Simulation summary

compound & symmetry & theory & calculated largest eigenvalue gap in the neighborhood of the Fermi level [eV] & calculated HOMO-LUMO energy gap ΔEHL [eV] \\
\hline
monoclinic Cd4ZnSeTe4 & Cm, #8 & DD-r2SCANH & 1.663 & 1.663 \\